{"formula": "Ga2CdGeN4", "sg": "I-42m, tetragonal", "xc": "r²SCAN", "formation energy from the elements [eV atom⁻¹]": -0.33}
{"formula": "SnSrSO6", "sg": "P312, trigonal", "xc": "r²SCAN", "lowest zone-center optical phonon frequency (negative if imaginary) [cm^-1]": 129.5, "average ε∞": 3.262, "static refractive index n(0) averaged over directions": 1.806, "double refraction (ne − no)": -0.166}
{"formula": "Al2GaZnYb", "sg": "I4mm, tetragonal", "xc": "r²SCAN", "bandgap calculated with spin–orbit coupling (SOC) [eV]": 0.00}
{"formula": "GaBa8N2", "sg": "C2/m, monoclinic", "xc": "r²SCAN+rVV10", "G [GPa]": 2.3, "Young's modulus E [GPa]": 6.0, "Poisson's ratio": 0.31, "ρ [g/cm³]": 3.51, "K [GPa]": 4.5, "A^U": 9.1}
{"formula": "Ga4Pb3O12", "sg": "P-1, triclinic", "xc": "r²SCAN+rVV10", "G [GPa]": 46, "Young's modulus E [GPa]": 126}
{"formula": "C8H5NOS2", "sg": "Pna2_1, orthorhombic", "xc": "r²SCAN+rVV10", "shortest C–H distance [Å]": 1.08, "shortest C–O distance [Å]": 1.21, "shortest C–N distance [Å]": 1.33, "NN C–C separation [Å]": 1.35, "shortest C–S distance [Å]": 1.72}
{"formula": "Mo2ZrO8", "sg": "P-3m1, trigonal", "case": "-2% uniaxial strain parallel to [11-20]", "xc": "HSE06", "computed minimum direct energy gap [eV]": 4.540}
{"formula": "Co2TaAl", "sg": "Fm-3m", "xc": "r²SCAN", "ρ [g/cm³]": 10.42, "energy above the lowest-energy combination of other phases [meV/atom]": -102, "E_coh per atom [eV atom⁻¹]": 5.75, "DOS at the Fermi level [per eV per atom]": 0.19}
{"formula": "IrTaCa", "sg": "P4/nmm, tetragonal", "xc": "r²SCAN", "EFG Vzz (Ca) [×10²¹ V/m²]": -1.28, "calcium electric field gradient (EFG) asymmetry parameter": 0.00, "absolute value of eQV_zz/h at the calcium nucleus [MHz]": 1.26, "highest NQR transition frequency for Ca [MHz]": 0.270, "EFG Vzz (Ta) [×10²¹ V/m²]": 16.2, "tantalum electric field gradient (EFG) asymmetry parameter": 0.00}
{"formula": "LaSc2Mg", "sg": "Immm", "xc": "r²SCAN", "shortest Sc–Mg distance [Å]": 3.08, "shortest La–Mg distance [Å]": 3.32}
{"formula": "MnLa4Se7", "sg": "Cm, monoclinic", "xc": "r²SCAN+rVV10", "shortest Mn–Se distance [Å]": 2.67, "shortest La–Se distance [Å]": 2.92}
{"formula": "CuAuAgSbTe4", "sg": "P222, orthorhombic", "xc": "HISS", "computed E_gap [eV]": 0.00}